When hexagonal Li2TaVSe4 (lithium tantalum vanadium selenide) (P-6m2) is calculated with r²SCAN, the net moment per formula unit is 0.00 μB. When orthorhombic Ce-Ni-Cu compound CeNiCu (Pnma) is calculated with r²SCAN, the total magnetic moment is 0.56 μB/formula unit. We ran HSE06+D3 on Sn2Se3 (Pnma) and found that its net magnetic moment per f.u. is 0.00 μ_B. We ran r²SCAN on TiBe (Pm-3m) and found that its magnetic moment is 0.00 μB/formula unit.